Task: estimate the r²SCAN result for Sr2Te3O8 in C2/c.
Answer: constant-volume heat capacity (Cv, 50 K) 77 J/(mol K), constant-volume heat capacity (Cv, 100 K) 144 J/(mol K), constant-volume heat capacity (Cv, 200 K) 220 J/(mol K), constant-volume heat capacity (Cv, 298 K) 259 J/(mol K), constant-volume heat capacity (Cv, 600 K) 303 J/(mol K) and constant-volume heat capacity (Cv, 1000 K) 316 J/(mol K)

Q: What does r²SCAN give for AlB12C2 in Cm?
A: The constant-volume heat capacity (Cv, 50 K) is 3 J/(mol K), the constant-volume heat capacity (Cv, 100 K) is 20 J/(mol K), the constant-volume heat capacity (Cv, 200 K) is 92 J/(mol K), the constant-volume heat capacity (Cv, 298 K) is 168 J/(mol K), the constant-volume heat capacity (Cv, 600 K) is 294 J/(mol K) and the constant-volume heat capacity (Cv, 1000 K) is 342 J/(mol K).

Task: estimate the r²SCAN result for W5N6 in P63/mcm.
Answer: constant-volume heat capacity (Cv, 50 K) 21 J/(mol K), constant-volume heat capacity (Cv, 100 K) 72 J/(mol K), constant-volume heat capacity (Cv, 200 K) 145 J/(mol K), constant-volume heat capacity (Cv, 298 K) 194 J/(mol K), constant-volume heat capacity (Cv, 600 K) 249 J/(mol K) and constant-volume heat capacity (Cv, 1000 K) 264 J/(mol K)

Q: What does r²SCAN give for ZnPd2PtO6 in Cmmm?
A: The constant-volume heat capacity (Cv, 50 K) is 28 J/(mol K), the constant-volume heat capacity (Cv, 100 K) is 72 J/(mol K), the constant-volume heat capacity (Cv, 200 K) is 142 J/(mol K), the constant-volume heat capacity (Cv, 298 K) is 184 J/(mol K), the constant-volume heat capacity (Cv, 600 K) is 229 J/(mol K) and the constant-volume heat capacity (Cv, 1000 K) is 242 J/(mol K).

Q: What does r2SCAN+rVV10 give for ordered Ba0.5Sr0.5Te in P4/mmm?
A: The constant-volume heat capacity (Cv, 50 K) is 30.0 J/(mol K), the constant-volume heat capacity (Cv, 100 K) is 43.4 J/(mol K), the constant-volume heat capacity (Cv, 200 K) is 48.2 J/(mol K), the constant-volume heat capacity (Cv, 298 K) is 49.0 J/(mol K), the constant-volume heat capacity (Cv, 600 K) is 49.6 J/(mol K) and the constant-volume heat capacity (Cv, 1000 K) is 49.8 J/(mol K).

Q: What does r2SCAN+U give for YCrO4 in I41/a?
A: The constant-volume heat capacity (Cv, 50 K) is 13.8 J/(mol K), the constant-volume heat capacity (Cv, 100 K) is 45.6 J/(mol K), the constant-volume heat capacity (Cv, 200 K) is 88.8 J/(mol K), the constant-volume heat capacity (Cv, 298 K) is 111.0 J/(mol K), the constant-volume heat capacity (Cv, 600 K) is 136.8 J/(mol K) and the constant-volume heat capacity (Cv, 1000 K) is 144.6 J/(mol K).

Q: What does r²SCAN give for Ho2CoIn8 in P4/mmm?
A: The constant-volume heat capacity (Cv, 50 K) is 135 J/(mol K), the constant-volume heat capacity (Cv, 100 K) is 222 J/(mol K), the constant-volume heat capacity (Cv, 200 K) is 260 J/(mol K), the constant-volume heat capacity (Cv, 298 K) is 267 J/(mol K), the constant-volume heat capacity (Cv, 600 K) is 273 J/(mol K) and the constant-volume heat capacity (Cv, 1000 K) is 274 J/(mol K).

Task: estimate the r²SCAN result for LiLa2SbO6 in P21/c.
Answer: constant-volume heat capacity (Cv, 50 K) 35 J/(mol K), constant-volume heat capacity (Cv, 100 K) 88 J/(mol K), constant-volume heat capacity (Cv, 200 K) 162 J/(mol K), constant-volume heat capacity (Cv, 298 K) 199 J/(mol K), constant-volume heat capacity (Cv, 600 K) 234 J/(mol K) and constant-volume heat capacity (Cv, 1000 K) 244 J/(mol K)

Q: What does r2SCAN+rVV10 give for spinel Lu2MgSe4?
A: The constant-volume heat capacity (Cv, 50 K) is 63.0 J/(mol K), the constant-volume heat capacity (Cv, 100 K) is 121.8 J/(mol K), the constant-volume heat capacity (Cv, 200 K) is 157.5 J/(mol K), the constant-volume heat capacity (Cv, 298 K) is 166.6 J/(mol K), the constant-volume heat capacity (Cv, 600 K) is 172.2 J/(mol K) and the constant-volume heat capacity (Cv, 1000 K) is 173.6 J/(mol K).

Q: What does r2SCAN+U give for Al3CrO6 in Pc?
A: The constant-volume heat capacity (Cv, 50 K) is 4 J/(mol K), the constant-volume heat capacity (Cv, 100 K) is 30 J/(mol K), the constant-volume heat capacity (Cv, 200 K) is 108 J/(mol K), the constant-volume heat capacity (Cv, 298 K) is 162 J/(mol K), the constant-volume heat capacity (Cv, 600 K) is 221 J/(mol K) and the constant-volume heat capacity (Cv, 1000 K) is 239 J/(mol K).

Task: estimate the r2SCAN+rVV10 result for Hg2WO4 in C2/c.
Answer: constant-volume heat capacity (Cv, 50 K) 49.0 J/(mol K), constant-volume heat capacity (Cv, 100 K) 81.9 J/(mol K), constant-volume heat capacity (Cv, 200 K) 119.7 J/(mol K), constant-volume heat capacity (Cv, 298 K) 139.3 J/(mol K), constant-volume heat capacity (Cv, 600 K) 163.1 J/(mol K) and constant-volume heat capacity (Cv, 1000 K) 170.1 J/(mol K)

Q: What does r²SCAN give for ordered Mg0.5Cd0.5O in R-3m?
A: The constant-volume heat capacity (Cv, 50 K) is 5.6 J/(mol K), the constant-volume heat capacity (Cv, 100 K) is 16.8 J/(mol K), the constant-volume heat capacity (Cv, 200 K) is 33.8 J/(mol K), the constant-volume heat capacity (Cv, 298 K) is 41.2 J/(mol K), the constant-volume heat capacity (Cv, 600 K) is 47.4 J/(mol K) and the constant-volume heat capacity (Cv, 1000 K) is 49.0 J/(mol K).

Measurements on Nd2Te3 (phase not stated) find a heat capacity of 31.726 cal/(mol K) (298 K).
Q: What does r2SCAN+rVV10 give for Nd2Te3 in Pnma?
A: The constant-volume heat capacity (Cv, 50 K) is 65.5 J/(mol K), the constant-volume heat capacity (Cv, 100 K) is 103.5 J/(mol K), the constant-volume heat capacity (Cv, 200 K) is 119.0 J/(mol K), the constant-volume heat capacity (Cv, 298 K) is 122.0 J/(mol K), the constant-volume heat capacity (Cv, 600 K) is 124.0 J/(mol K) and the constant-volume heat capacity (Cv, 1000 K) is 124.5 J/(mol K).

Task: estimate the r²SCAN result for IrO2F in Cc.
Answer: constant-volume heat capacity (Cv, 50 K) 10.0 J/(mol K), constant-volume heat capacity (Cv, 100 K) 29.2 J/(mol K), constant-volume heat capacity (Cv, 200 K) 59.2 J/(mol K), constant-volume heat capacity (Cv, 298 K) 74.8 J/(mol K), constant-volume heat capacity (Cv, 600 K) 92.0 J/(mol K) and constant-volume heat capacity (Cv, 1000 K) 96.8 J/(mol K)

Task: estimate the r²SCAN result for Hf2Hg in I4/mmm.
Answer: constant-volume heat capacity (Cv, 50 K) 40.8 J/(mol K), constant-volume heat capacity (Cv, 100 K) 62.4 J/(mol K), constant-volume heat capacity (Cv, 200 K) 71.4 J/(mol K), constant-volume heat capacity (Cv, 298 K) 73.2 J/(mol K), constant-volume heat capacity (Cv, 600 K) 74.4 J/(mol K) and constant-volume heat capacity (Cv, 1000 K) 74.7 J/(mol K)

In experiments on NaOH·H2O (Pbca), the heat capacity is 90 J/(mol K) for NaOH(H2O) (298 K).
Task: estimate the r2SCAN+rVV10 result for NaOH·H2O in Pbca.
Answer: constant-volume heat capacity (Cv, 50 K) 14.4 J/(mol K), constant-volume heat capacity (Cv, 100 K) 37.8 J/(mol K), constant-volume heat capacity (Cv, 200 K) 64.2 J/(mol K), constant-volume heat capacity (Cv, 298 K) 79.2 J/(mol K), constant-volume heat capacity (Cv, 600 K) 105.0 J/(mol K) and constant-volume heat capacity (Cv, 1000 K) 121.2 J/(mol K)